Computed values

Compound; Symmetry; Case; Functional; n-type Seebeck coefficient S (10¹⁹ cm⁻³, 600 K, CRTA) [μV/K]; Electron inertial (conductivity) effective mass at 600 K for n = 10¹⁹ cm⁻³ [m₀]; Fermi surface complexity factor at an electron concentration of 10¹⁹ cm⁻³ and 600 K; Maximum n-type power factor at 600 K (τ = 10 fs) [μW/(cm K²)]; (S²σ)_max for electron doping along the highest-PF axis (CRTA, τ = 10 fs, T = 600 K) [μW/(cm K²)]; n-type PF_best/PF_worst at 600 K and the optimal doping for the best axis
CsCuHfTe3; P21/m; temperature: 600, bands: hse06, doping: 19; Boltzmann transport at a constant relaxation time (r2SCAN's bands fitted to HSE06's, with spin-orbit coupling); -381; 0.61; 2.3; 17.4; 51.1; 250.7
Ga3In3Te14Tl2; I-4; temperature: 600, bands: hse06, doping: 19; Boltzmann transport at a constant relaxation time (r2SCAN's bands fitted to HSE06's, with spin-orbit coupling); -303; 0.38; 1.6; 10.2; 13.7; 4.2